We ran r2SCAN with hybrid band edges on Sr₀.₇Al₀.₃O₁.₁₅ in contact with GaN (remark: a learned potential made the glass) and found that its hole barrier height is 0.627 eV.
We ran r2SCAN on Cs₄NaPbNS₃ [P1, triclinic] and found that its computed smallest direct gap is 1.44 eV.
We ran r2SCAN+rVV10 on Ru₃Se₅F₂ [P2₁, monoclinic] and found that its average volume per atom is 17.5 Å³ per atom.
When rutile-type ZrO2 [P42/mnm] is calculated with r2SCAN, the ρ_calc is 5.30 g/cm3, the energy above the convex hull of competing phases is 62 meV atom⁻¹ and the E_coh per atom is 7.47 eV per atom. In the lab, ZrO2 (phase not stated) shows a density of 6.1 g/cm³ (structural zirconia ceramic) and a cohesive energy of 7.573 eV per atom (heats of formation).